Simulation summary

| formula | symmetry | functional | remark | result |
|---|---|---|---|---|
| CoNi<sub>2</sub>Si<sub>6</sub> | Immm, No. 71 | r2SCAN | - | unit cell volume (18 atoms) 228.6 Å³ |
| Na2Mg(CO3)2 | R-3 | HSE06 | - | conventional cell volume (hexagonal axes, Z = 3) 347.2 Å³ |
| Cu<sub>2</sub>ZnSiTe<sub>2</sub>S<sub>2</sub> | C2, No. 5 | r2SCAN | - | cell volume (16 atoms) 349.6 Å³ |
| K3GaF6 | Fm-3m | HSE06 | - | volume of the conventional unit cell (40 atoms) 674.8 Å³ |
| In<sub>2</sub>TeS | Fmmm, No. 69 | PBE | - | unit cell volume 987.7 Å³; number of formula units Z 8 |
| SbAuNiSn | P3m1, No. 156 | SCAN | - | unit cell volume (Z = 1) 77.68 Å³ |
| Ti<sub>2</sub>Ag | I4/mmm, No. 139 | PBEsol | - | volume of the unit cell (6 atoms) 99.27 Å³ |
| K<sub>3</sub>CeSb<sub>2</sub>S<sub>8</sub> | P2<sub>1</sub>/c, No. 14 | MACE-MPA-0 (machine-learned potential) | - | unit cell volume (Z = 4) 1749 Å³; volume per atom 31.24 Å³ |
| Ti<sub>4</sub>Ga<sub>3</sub> | P6/mmm, No. 191 | HSE06 | - | unit cell volume (Z = 1) 109.1 Å³; volume per atom 15.58 Å³ |
| LiMgH<sub>4</sub> | P4/mmm, No. 123 | r2SCAN | - | unit cell volume (Z = 1) 48.30 Å³ |
| aluminum orthoarsenate | I-4, No. 82 | r2SCAN | - | unit cell volume 195.2 Å³; number of formula units Z 2; volume per atom 16.27 Å³ |
| ZnAlPO | P1, No. 1 | r2SCAN+rVV10 | - | unit cell volume (Z = 18) 1133 Å³ |
| Au4C2N3F3 | P-62m | LDA | - | unit cell volume (Z = 1) 175.3 Å³ |
| Li<sub>2</sub>TaSbO<sub>6</sub> | R-3, No. 148 | MACE-MPA-0 (machine-learned potential) | - | volume of the conventional unit cell (hexagonal axes, Z = 3) 327.1 Å³ |
| KCl<sub>3</sub>·2H<sub>2</sub>O | P-1, No. 2 | r2SCAN | - | cell volume 163.7 Å³; number of atoms in the cell 10 |
| TaNb<sub>2</sub>N<sub>3</sub> | P-6m2, No. 187 | r2SCAN | - | conventional cell volume (6 atoms) 64.99 Å³; volume per atom 10.83 Å³ |
| YTaN<sub>2</sub>O | P4mm, No. 99 | PET-MAD-S 1.6+D3(BJ) (machine-learned potential) | doubtful: it relaxed to a cell whose proportions differ from the given one's by over 8% | conventional cell volume 67.03 Å³; number of atoms in the cell 5 |
| BeGaBO4 | I-4 | r2SCAN | - | volume of the unit cell (14 atoms) 120.5 Å³; volume per atom 8.610 Å³ |
| GeAsSe | P222<sub>1</sub>, No. 17 | r2SCAN+D4 | - | unit cell volume 316.3 Å³; number of atoms in the cell 12; volume per atom 26.36 Å³ |
| CrNiRh | P2<sub>1</sub>/m, No. 11 | r2SCAN | - | unit cell volume 152.0 Å³; number of atoms in the cell 12 |
| Ba<sub>2</sub>Cu<sub>2</sub>O<sub>3</sub> | C2/m, No. 12 | rev-vdW-DF2 | - | volume of the unit cell (14 atoms) 294.3 Å³ |
| La<sub>2</sub>Sr<sub>2</sub>Zn | Fmmm, No. 69 | PBEsol | - | conventional cell volume 749.6 Å³; number of atoms in the cell 20 |
| Sr<sub>2</sub>AuScO<sub>4</sub> | Pbcn, No. 60 | r2SCAN | - | unit-cell volume 531.2 Å³; number of atoms in the cell 32 |
| Ni<sub>3</sub>MnO<sub>4</sub> | R-3m, No. 166 | r2SCAN+U | - | unit-cell volume (hexagonal axes, Z = 3) 229.7 Å³ |
| Mg<sub>3</sub>HgO<sub>4</sub> | P-6m2, No. 187 | SevenNet-l3i5 (machine-learned potential) | - | cell volume 107.9 Å³; number of formula units Z 1; volume per atom 13.49 Å³ |
| Fe<sub>2</sub>OsB<sub>3</sub> | R32, No. 155 | HISS | - | unit-cell volume (hexagonal axes) 154.6 Å³; number of formula units Z 3 |
| CuMg5O6 | C2/m | r2SCAN+U | - | unit-cell volume 224.2 Å³; number of atoms in the cell 24 |
| Pb<sub>3</sub>Cu<sub>2</sub>O<sub>4</sub> | P4/mnc, No. 128 | r2SCAN+U | - | unit cell volume (36 atoms) 688.0 Å³ |
| Li<sub>2</sub>CdTa<sub>2</sub>O<sub>7</sub> | I4/mmm, No. 139 | r2SCAN | - | cell volume V (Z = 2) 279.6 Å³; volume per atom 11.65 Å³ |
| Ca<sub>2</sub>NiIrI | P-6m2, No. 187 | r2SCAN | - | conventional cell volume (Z = 1) 124.8 Å³ |
| HfTi2Ni9 | R3m | PBE | - | cell volume V (hexagonal axes) 438.8 Å³; number of formula units Z 3; volume per atom 12.19 Å³ |
| FeCoGa<sub>2</sub> | P4/mmm, No. 123 | PBEsol | - | conventional cell volume (4 atoms) 46.05 Å³; volume per atom 11.51 Å³ |